Calculated properties

Task: estimate the r2SCAN result for Zr2Mn3Os (No. 194).
Answer: maximum local magnetic moment 3.02 Bohr magnetons, volume magnetization μ0M 0.00 T, Fermi-level spin polarization magnitude 0.00 % and energy by which FM order is favored over the best competing order -112 meV per magnetic atom

Q: What does r2SCAN give for Sr5Zn4Ga (No. 123)?
A: The bandwidth of hyperbolic dispersion is 0.00 eV and the mean ε2 over 800–2500 nm (interband only, no Drude term) is 28.

Task: estimate the r2SCAN result for AuIrSe2 (No. 166).
Answer: volume per atom 22.2 Å³/atom

Q: What does r2SCAN give for YCo3Ti2N4 (No. 12) (remark: the magnetic order is undecided)?
A: The net spin moment is 0.48 μ_B/atom.